| Crystal | Symmetry | Case | Theory | Result |
|---|---|---|---|---|
| TiNiSi4 | R-3m | +0.75% axial strain in the [11-20] direction | r²SCAN | lowest q = 0 optical phonon frequency ν_opt (minus sign if imaginary) 151.1 cm-1 |
| Zr2Ni2Sn | Cmmm | +1.5% biaxial strain in the (010) plane | GGA-PBEsol | lowest q = 0 optical phonon frequency ν_opt (minus sign if imaginary) 86.99 cm-1 |
| Ga3AlPBi3 | Pmm2 | - | HSE | lowest q = 0 optical phonon frequency ν_opt (minus sign if imaginary) 34.31 cm-1 |
| CsAgH3 | I4/mmm | - | HSE | lowest q = 0 optical phonon frequency ν_opt (minus sign if imaginary) 47.20 cm-1 |
| CuBS2 | I-42d | +3% biaxial strain in the (110) plane | r²SCAN | lowest q = 0 optical phonon frequency ν_opt (minus sign if imaginary) 93.44 cm-1; average electronic part of the relative permittivity 7.773; directionally averaged long-wavelength refractive index 2.788 |
| Ruddlesden-Popper barium orthostannate | - | +3% axial strain in the [100] direction | GGA-PBEsol | lowest q = 0 optical phonon frequency ν_opt (minus sign if imaginary) 82.01 cm-1; direction-averaged lattice contribution to the thermal conductivity at 300 K 3.456 W m-1 K-1; κ_L (⊥ c, 300 K) 3.557 W m-1 K-1; c-axis lattice thermal conductivity at 300 K 3.253 W m-1 K-1; mean κ_lat of the monoisotopic crystal at T = 300 K 3.466 W m-1 K-1 |
| L12 TiIr3 | - | (001) plane strained biaxially by +2%, remaining dimensions unchanged | r²SCAN | lowest q = 0 optical phonon frequency ν_opt (minus sign if imaginary) 115.4 cm-1 |
| BeZn4S5 | I-4m2 | (001) plane strained biaxially by +2.4%, remaining dimensions unchanged | HSE | lowest q = 0 optical phonon frequency ν_opt (minus sign if imaginary) 72.66 cm-1 |
| Zr4AgAl3 | I4/mmm | - | HSE | lowest q = 0 optical phonon frequency ν_opt (minus sign if imaginary) 103.9 cm-1 |
| TiSiC2 | R3m | (0001) in-plane biaxial strain of +2% | r2SCAN+D3(BJ) | lowest q = 0 optical phonon frequency ν_opt (minus sign if imaginary) 95.76 cm-1; average electronic part of the relative permittivity 11.91; directionally averaged long-wavelength refractive index 3.452 |
| Y2ZrP3 | I4/mmm | (001) in-plane biaxial strain of +1% | GGA-PBEsol | lowest q = 0 optical phonon frequency ν_opt (minus sign if imaginary) 103.4 cm-1 |
| CaMg2Cu2 | I4/mmm | - | HSE | lowest q = 0 optical phonon frequency ν_opt (minus sign if imaginary) 106.1 cm-1 |
| ordered BeTe0.75Se0.25 | Amm2 | (010) in-plane biaxial strain of +3% | PET-MAD-S 1.6+D3(BJ) (machine-learned potential) | lowest q = 0 optical phonon frequency ν_opt (minus sign if imaginary) 10.88 cm-1 |
| ordered Mo0.75W0.25N | P-6m2 | uniaxially strained by +1.6% along [11-20], zero transverse strain | GGA-PBEsol | lowest q = 0 optical phonon frequency ν_opt (minus sign if imaginary) 115.9 cm-1 |
| Ca2CN2I2 | C2/m | - | r²SCAN | lowest q = 0 optical phonon frequency ν_opt (minus sign if imaginary) 51.04 cm-1; direction-averaged lattice contribution to the thermal conductivity at 300 K 3.075 W m-1 K-1; mean κ_lat of the monoisotopic crystal at T = 300 K 3.080 W m-1 K-1 |
| Pt2Ag2Zn | I4/mmm | - | PET-OMat-S (machine-learned potential) | lowest q = 0 optical phonon frequency ν_opt (minus sign if imaginary) 61.63 cm-1 |